Simulation summary

Compound	Space group	System	Method	Remark	Electron work function [eV]	measured
(211)-oriented TiW₇ surface	Im3̄m	a half-occupied layer of W termination above TiW₃	r²SCAN	-	4.41	-
(101)-oriented Ce₂Ta₂C₃ surface	C2/m	-	PBEsol	-	3.27	-
Zr2N2Po	P63/mmc	(0001) surface	r²SCAN	-	4.64	-
(001)-oriented Pd₄Au surface	Immm	13.9 Å thick film	HSE06	-	5.07	-
(100)-oriented B2 GdCd surface	-	Gd termination above Cd	r²SCAN	-	3.29	-
Y3SiTe2	Immm	(103) surface	r2SCAN+rVV10	-	3.23	-
(111)-oriented Ni₂Cu₄Ga₆Al₃ surface	P4/mmm	spin-paired calculation	r²SCAN	-	4.63	-
MgHfPtZn	F-43m	(110) surface, 6.8 Å film	r²SCAN	-	4.11	-
TiIrPt	P63/mmc	(10-10) surface, 11.3 Å film	HSE03+SOC	-	3.83	-
(331)-oriented Sr₂TmReO₆ surface	Fm3̄m	2 O (out of SrO₃) termination above SrO (out of SrO₃) and Re	r²SCAN	-	3.07	-
(011)-oriented Ta₂NbW₃Mo₆ surface	Immm	a half-occupied layer of Nb termination above Mo	r²SCAN	-	3.76	-
(101̄1)-oriented Y₅Sb₃ surface	P6₃/mcm	Sb termination above Y	r2SCAN+rVV10	-	3.30	-
AuHgS	C2/m	(001) surface, 12.9 Å film	PBEsol	doubtful: the k-mesh, or the interpolation on it, may be too coarse	4.71	-
(110)-oriented Nb₃Mo surface	Fm3̄m	-	r²SCAN	-	4.51	-
LaCoPO (lanthanum cobalt phosphide oxide)	-	thin (100)-oriented layer, thickness ≈ 10 Å, Lu substituted for the outermost La	r²SCAN	-	4.30	-
NbNiCuAl	F-43m	(110) surface, 4.2 Å film	MGGAC	-	4.50	-
Sc2CuSe	Cmcm	(110) surface, 10.8 Å film	rVV10	-	3.37	-
(112̄0)-oriented SrY₂S₃ surface	P3̄m1	7.9 Å thick film	MS-B86bl	-	2.04	-
(101̄1)-oriented MgRh₆As₄ surface	P6̄m2	Rh termination above Mg	r²SCAN	-	4.03	-
(100)-oriented MoRh₂Co surface	I4/mmm	5.6 Å thick film	r2SCAN+rVV10	-	4.78	-
(211)-oriented Zr₄Ru₇As₆ surface	Im3̄m	-	r²SCAN	-	4.04	-
(011)-oriented orthorhombic dichromium boride surface	-	spin-paired calculation	r²SCAN	-	4.27	Cr2B (Fddd): work function 2.46 eV (extrapolated to 0 K from linear high-temperature dependence)
IrSbAs	P21/c	(110) surface, 8.5 Å film	HSEsol	-	4.80	-
Cu20Ge3Si3	R3m	(11-20) surface	r²SCAN	-	4.71	-